Computed values

CsMg2NaP2 (#99) / PBEsol (remark: doubtful) / ε_∞ (isotropic average) 6.796 / lattice thermal conductivity (κ_xx + κ_yy + κ_zz)/3 at 300 K 1.870 W/m-K / κ_L (⊥ c, 300 K) 2.423 W/m-K / c-axis lattice thermal conductivity at 300 K 0.765 W/m-K / average lattice thermal conductivity of the isotopically pure crystal at 300 K 1.881 W/m-K / long-wavelength refractive index n_∞ averaged over polarisation directions 2.607
Ca3CoN3 (#176) / r2SCAN / average partial charge on calcium by Bader partitioning 1.44 e / average partial charge on cobalt by Bader partitioning 0.73 e / average partial charge on nitrogen by Bader partitioning -1.69 e